Calculations on FeCa2O3 (space group Immm, no. 71) with DFT-r2SCAN (remark: doubtful; without LO-TO splitting) yield a highest optical phonon frequency at Γ of 655 cm-1.